## Ni3Zn (Pm-3m), lattice parameters set to Ni3Al values
DFT (r2SCAN) results
frequency of the lowest Γ-point optical mode (negative values denote imaginary frequencies): 188.7 cm⁻¹

## Be4SO3 (Amm2), (001) biaxial strain, ε = +2%
DFT (r2SCAN) results
frequency of the lowest Γ-point optical mode (negative values denote imaginary frequencies): 145.5 cm⁻¹
orientationally averaged electronic relative permittivity εr,∞: 3.619
static refractive index n(0) averaged over directions: 1.902